| compound | space group | case | method | minimum optical phonon frequency ω_min at the Γ point (imaginary modes negative) [1/cm] |
|---|---|---|---|---|
| In5As4Sb | No. 82 | +3.6% shear, axes [001] and [110] | PET-OMat-S (machine-learned potential) | 52.69 |
| Cd5SnS5Te | P3m1 | - | optB88-vdW | 21.38 |
| InGaSb2 | Pmm2 | - | PET-OMAD-S (machine-learned potential) | 28.29 |
| ferroelectric lithium metatantalate | - | +3% (0001) biaxial strain | PBEsol | 127.2 |
| YZr2N3 | No. 139 | -1% (001) biaxial strain | SevenNet-0 (machine-learned potential) | 126.2 |
| InGa3Te3S | No. 156 | under biaxial strain of +2% in the (0001) plane, other dimensions fixed | PET-OMAD-S+D3(BJ) (machine-learned potential) | 21.40 |
| Mg5PdSn | No. 123 | - | SG4 | 98.64 |
| In3GaAsPSb2 | No. 8 | - | PET-OMAD-S (machine-learned potential) | 34.94 |